Computed values

| formula | space group | theory | result |
|---|---|---|---|
| Ag3SbO4 | P4122 | HSE06 hybrid DFT | cell volume V (Z = 4) 452.3 Å³; volume per atom 14.14 Å³ |
| CoV2B6 | P6/mmm | r2SCAN meta-GGA | cell volume V 67.95 Å³; number of formula units Z 1; volume per atom 7.550 Å³ |
| bcc Fe | - | EAM (force field) | cell volume V 23.55 Å³; number of atoms in the cell 2; volume per atom 11.78 Å³ |
| TiOF | P4/mmm | r²SCAN+rVV10 | cell volume V (3 atoms) 31.86 Å³; volume per atom 10.62 Å³ |
| BaIr2O5 | R-3m | r2SCAN meta-GGA | cell volume V (hexagonal axes, 96 atoms) 1221 Å³; volume per atom 12.72 Å³ |
| PtNiSc2 | P4/mmm | r2SCAN meta-GGA | cell volume V (Z = 1) 67.04 Å³; volume per atom 16.76 Å³ |
| Sc8CAs3Te4 | R-3m | r2SCAN meta-GGA | cell volume V (hexagonal axes) 1047 Å³; number of formula units Z 3 |
| Sn2NiMgH6 | Amm2 | rev-vdW-DF2 | cell volume V (20 atoms) 246.6 Å³ |